crystal & symmetry & method & result \\
\hline
BaAu2GeSe2S2 & C2 & r²SCAN and r²SCAN+rVV10 & refractive index nb (E ∥ b) 2.466; refractive index n for polarisation along θ = 40° from z, φ = 0° from x 2.575; refractive index n for polarisation along θ = 50° from z, φ = 180° from x 2.766 \\
InAl2N3 & Cc & r2SCAN & refractive index nb (E ∥ b) 2.262 \\
K2Se3 (potassium triselenide) & Cmc2_1 & r²SCAN and r²SCAN+rVV10 & refractive index for polarisation parallel to the a-axis 2.796; refractive index nb (E ∥ b) 1.879; refractive index for light polarized along the c axis 2.438 \\
W2MoS6 & P3m1 & r2SCAN & no 3.646; refractive index for light polarized along the c axis 2.208 \\